Simulation summary

Compound  Space group  System  Theory  Conduction band minimum below the vacuum level [eV]
SrLa₃MgAlO₈(1 0 0) surface  Amm2, No. 38  top layer a half layer of O, then SrLaAlO₂, from the bulk band edges  HSE06  2.3